Computed values

tetragonal intermetallic LaY2Sn (space group P4mm, #99); DFT (PBEsol); bulk resistivity at room temperature 82.4 μΩ-cm
NaCu2VSe4 (space group P-42m); DFT (PBEsol); mean atomic volume 26.7 Å³/atom
tetragonal manganese aluminum silicide (MnAlSi) (space group P4/nmm, #129); DFT (PBEsol); shear modulus μ 148 GPa; elastic modulus 349 GPa
SrS(100) (Fm-3m)/BaZrO3(100) (Pm-3m) heterojunction; r2SCAN+rVV10 with HSE06 band edges; valence band step from BaZrO3 to SrS 1.85 eV; conduction band step from BaZrO3 to SrS 0.588 eV
monoclinic AgSbCl4 (space group C2/c, #15); r2SCAN+rVV10; calculated electronic band gap 2.74 eV
tetragonal intermetallic Ti5AlSn2 (space group I4/mcm, #140), (100) surface, d_slab = 10.5 Å; hybrid DFT (HSE06); calculated electronic band gap 0.00 eV
BaSr2Eu2Cl10 (space group I4/mmm); r2SCAN+rVV10; V_zz(Ba) -3.17 ×10²¹ V/m²; barium electric field gradient (EFG) asymmetry parameter 0.00; size of the Ba NMR quadrupolar coupling C_Q 18.1 MHz; frequency of the uppermost Ba NQR line 9.05 MHz; V_zz(Sr) 0.16 ×10²¹ V/m²; strontium electric field gradient (EFG) asymmetry parameter 0.00
LaHfRh2 (space group P4/mmm); DFT (r2SCAN); ρλ product along the least favorable axis 11.8 ×10⁻¹⁶ Ω m²